| formula | method | result |
|---|---|---|
| P4/mmm NbRu(111) on P4/nmm TmOI(001) | r2SCAN+rVV10 | shortest distance across 2.72 Å; interface dipole 1.05 eV |
| P63/mmc Co(10-11) on I-42d AgAlTe2(110) | r2SCAN+rVV10 | shortest distance across 2.38 Å; interface dipole 0.52 eV |
| cubic Ni3Ge(110)/cubic K2SnCl6(110) interface | r2SCAN+rVV10 | shortest distance across 2.22 Å; interface dipole -0.0812 eV |
| δ-NbN(100)/cubic CaSe(100) interface | r2SCAN+rVV10 | shortest distance across 2.62 Å; interface dipole 0.512 eV |
| δ-Ni2Si(100)/tetragonal PtS(101) interface | r2SCAN+rVV10 | shortest distance across 2.19 Å; interface dipole -0.429 eV |
| tetragonal CoPt(001)/tetragonal Cu2CdSiTe4(001) interface | r2SCAN+rVV10 | shortest distance across 2.49 Å; interface dipole -0.11 eV |
| hexagonal Ti(0001)/tetragonal KAgO(101) interface | r2SCAN+rVV10 | shortest distance across 1.92 Å; interface dipole 3.45 eV |
| L10 MnPt(110)/hexagonal CdS(10-10) interface | r2SCAN+rVV10 | shortest distance across 2.36 Å; interface dipole -0.354 eV |
| α-MoGe2(101)/tetragonal NbAs(001) interface | r2SCAN+rVV10 | shortest distance across 2.52 Å |
| cubic LaTe(100)/cubic NaF(100) interface | r2SCAN+rVV10 | shortest distance across 2.67 Å; interface dipole 1.98 eV |
| R-3m As(0001) on I-42d MgGeP2(110) | r2SCAN+rVV10 | shortest distance across 2.37 Å; interface dipole 0.124 eV |
| P-6m2 WN(0001) on R-3m RbNdO2(0001) | r2SCAN+rVV10 | shortest distance across 2.86 Å; interface dipole 5.59 eV |
| Fm-3m Ag(111) on R-3c GaF3(0001), fit 2 | r2SCAN+rVV10 | shortest distance across 2.28 Å; interface dipole -2.77 eV |
| tetragonal NbPd3(001)/cubic GaP(100) interface | r2SCAN+rVV10 | shortest distance across 2.39 Å; interface dipole -1.26 eV |
| cubic RbF(100)/orthorhombic SrBi2Ta2O9(100) interface | r2SCAN+rVV10 | shortest distance across 2.29 Å |
| cubic HfN(100)/orthorhombic BaCl2(100) interface | r2SCAN+rVV10 | shortest distance across 2.68 Å; interface dipole -0.81 eV |